First-principles data

r²SCAN+rVV10 predicts that RbGaSbH (P3m1) has a u_rms of H along c at 298 K of 0.162 Å and a root-mean-square displacement of hydrogen perpendicular to the c axis at 298 K of 0.195 Å.
DFT (r2SCAN) predicts that PbHo2S4 (Pnma) has an rms displacement u_rms of S along [100] at T = 298 K of 0.099 Å, an rms vibrational amplitude of S in the b direction at 298 K of 0.092 Å and a u_rms of S along c at 298 K of 0.097 Å.
DFT (r2SCAN) predicts that orthorhombic LuGaO3 has an rms displacement u_rms of O along [100] at T = 298 K of 0.069 Å, an rms vibrational amplitude of O in the b direction at 298 K of 0.075 Å and a u_rms of O along c at 298 K of 0.071 Å.
DFT (r2SCAN) gives BaZnO2 (P3121) a u_rms of Ba along c at 298 K of 0.093 Å, a root-mean-square displacement of barium perpendicular to the c axis at 298 K of 0.099 Å, a u_rms of Zn along c at 298 K of 0.087 Å, a root-mean-square displacement of zinc perpendicular to the c axis at 298 K of 0.088 Å, a u_rms of O along c at 298 K of 0.107 Å and a root-mean-square displacement of oxygen perpendicular to the c axis at 298 K of 0.110 Å.